DFT results

| crystal | symmetry | case | theory | result |
|---|---|---|---|---|
| half-Heusler CoSbZr | F-43m | cell parameters taken from ZrCoBi | GGA-PBEsol | hole eff. mass (directional harmonic avg.) 1.279 m₀; maximum spin magnetic moment on a single atom 0.000 μ_B |
| BiSbSe2Te | R3m | 2D form, 3 layers thick | PBE+D3(BJ) | cleaving energy 0.47 J/m^2 |
| LiRhTe4 | P21/c | - | r²SCAN | shear modulus 35.1 GPa; elastic modulus (E) 86 GPa |
| alpha-NaS | P-62m | +1% uniaxial strain parallel to [11-20] | GGA-PBE | calculated minimum direct energy gap 1.743 eV |
| CN2Nb2Ti | P-6m2 | - | r²SCAN | volume 10.7 A^3/atom |
| rock-salt HfN | - | - | r²SCAN | λe-ph 0.969; mean free path of electrons at 300 K 4.323 nm |
| AlFe4Si3 | R3 | - | GGA-PBEsol | volume 10.9 A^3/atom |
| manganite (HMnO2) | - | - | PBEsol+DMFT at 600 K | proportion of states on the magnetic ions at the poorer edge of the DMFT band gap, defined as 0 if the gap is absent or set by a broad band 67 %; DMFT average long-lived local moment per Mn atom 3.9 μ_B |